With r2SCAN+rVV10, we obtain for La5BiSe4 (lanthanum bismuth selenide) (space group Immm, No. 71) a stiffness coefficient c44 of 19.3 GPa, a stiffness coefficient c55 of 77.8 GPa and a stiffness coefficient c66 of 18.7 GPa. With r2SCAN+rVV10, we obtain for the (110) surface plane of Li7BiS2 (lithium bismuth sulfide) (space group P41212, No. 92) a specific surface energy of 0.66 J/m2. With DFT-r2SCAN, we obtain for Ba2Rh4Ge5 (space group Cmcm) an enthalpy of formation of -0.71 eV per atom. With DFT-r2SCAN, we obtain for RhRuO4 (rhodium ruthenium oxide) (space group P21/c, No. 14) a B/G ratio of 2.55, a speed of longitudinal sound waves of 7.58 km/s, a v_t of 3.85 km/s, a v_m of 4.31 km/s, a θ_Debye of 588 K and a minimum lattice thermal conductivity of 1.8 W m⁻¹ K⁻¹. With r2SCAN+rVV10, we obtain for P63/mmc Ti(0001) on P6322 BaAl2O4(0001) (remark: this method failed a lab check: work of separation) an ideal work of separation (W_sep) of 2.50 J/m2. With DFT-PBEsol, we obtain for TiNb2AlC2 (titanium niobium aluminum carbide) (space group P63/mmc, No. 194) (remark: without LO-TO splitting) a highest phonon wavenumber at q = 0 (without LO–TO splitting) of 670 cm^-1. With DFT-r2SCAN, we obtain for Y5Mg4Pd2 (space group Pbam) an enthalpy of formation of -0.43 eV per atom. With DFT-r2SCAN, we obtain for SrPtGe2 (strontium platinum germanide) (space group R-3m, No. 166) an enthalpy of formation of -0.75 eV per atom. Calculations on Ag7Cd intermetallic (space group Fmmm, No. 69) (on the lattice of Ag7In) with DFT-HSE06 yield a calculated energy band gap of 0.00 eV. Calculations on the (11-20) surface plane of Co2AgAl4 intermetallic (space group R-3m, No. 166) (5.6 Å film) with EAM (force field) yield a specific surface energy of 1.30 J/m2. Calculations on Ba2SrCu2 intermetallic (space group P4/mbm, No. 127) with DFT-r2SCAN yield a real relative permittivity (n² − k²) at 633 nm of -6.0 and an optical dielectric constant (imaginary part, 633 nm) of 9.1. With DFT-r2SCAN, we obtain for LaPtAl3 (space group Pnma) a R(450 nm) of 53 %, a R(550 nm) of 51 %, a R(633 nm) of 51 % and a R(650 nm) of 52 %. Calculations on hexagonal NbB2(0001)/trigonal SrZn2P2(0001) with r2SCAN+rVV10 yield a minimum interfacial distance of 2.57 Å and an interfacial dipole energy of 0.52 eV. Calculations on LaRu2AsP (space group I4mm, No. 107) with DFT-r2SCAN yield a shear modulus of 63.4 GPa, an E-modulus of 161 GPa, a Poisson ratio (ν) of 0.27, a mass density of 8.07 g/cm3, a modulus of hydrostatic compression of 105 GPa and an elastic anisotropy (universal index) of 1.4. With r2SCAN+rVV10, we obtain for Ba4PN (space group P2/m) a phosphorus electric field gradient (V_zz) of 1.56 ×10²¹ V/m², an asymmetry parameter η of the P EFG tensor of 0.89, a nitrogen electric field gradient (V_zz) of -0.61 ×10²¹ V/m², an asymmetry parameter η of the N EFG tensor of 0.72, a N quadrupolar coupling magnitude of 0.302 MHz and a highest N NQR frequency of 0.280 MHz. Calculations on gold dissolved at low concentration in TiVMn2 intermetallic (space group P4/mmm, No. 123) with DFT-r2SCAN (remark: it replaces Ti; with a chemical potential of -0.21 eV for the replaced atom) yield a solution energy relative to the elemental solute of -0.46 eV. Calculations on Pb replacing Bi (PbBi) in emplectite (BiCuS2) (in the growth that favours it most) with r2SCAN+rVV10 with HSE06 band edges yield a formation energy with the Fermi level at midgap of 0.31 eV. Calculations on CuCr2O6 (copper chromium oxide) (space group P-1, No. 2) with r2SCAN+U (remark: has imaginary modes) yield a wavenumber of the most imaginary phonon mode of -42 cm^-1, a phonon cut-off frequency ν_max of 989 cm^-1 and a frequency of the highest longitudinal optical (LO) mode at the Γ point of 989 cm^-1. Calculations on VO2(B) with r2SCANh (remark: the magnetic order is undecided) yield a maximum magnetic moment on an individual atom of 0.86 Bohr magnetons, a μ_0M of 0.34 T and an energetic preference for ferromagnetism over the lowest-lying alternative ordering of 0.0 meV per magnetic atom. With DFT-r2SCAN, we obtain for Zr replacing Hf (ZrHf) in HfRuPdGa intermetallic (space group I-4m2, No. 119) (1 in 8) a substitution energy E_sub of 0.08 eV. With DFT-r2SCAN, we obtain for Ag2CdSiSeTe3 (space group Cm, No. 8) (-3.6% biaxial strain in the (100) plane) a min. optical phonon freq. at Γ (imag. as negative) of 16.06 cm^-1. Calculations on KGaSiO4 (space group P31c, No. 159) with DFT-r2SCAN yield an electron DOS effective mass of 0.48 mₑ, an effective density of states at the conduction band edge at 300 K of 8.4e+18 cm^-3, an energy distance from the lowest conduction band to the next of 1.62 eV, an effective hole mass of 3.7 mₑ, a hole DOS effective mass of 6.6 mₑ and a valence band effective density of states N_v at 300 K of 4.3e+20 cm^-3. Calculations on Mg3RuPd2In2Ge (space group Amm2, No. 38) with DFT-PBEsol yield a calculated energy band gap of 0.00 eV. Calculations on Hf2FeGa intermetallic (space group P4/mmm, No. 123) with DFT-r2SCAN yield a Hf spin moment magnitude (with SOC) of 0.21 Bohr magnetons and a Fe spin moment magnitude (with SOC) of 1.84 Bohr magnetons.